According to GGA-PBEsol, MgPo in F-43m has a double refraction (ne − no) of 0.000.